Pt4Mg3In5 [P-43m]; PET-OMat-S (machine-learned potential); volume of the conventional unit cell: 263.4 Å³; number of formula units Z: 1
Au2 In1 Pd1 [I4̄m2]; SevenNet-0 (machine-learned potential); unit-cell volume (Z = 2): 144.3 Å³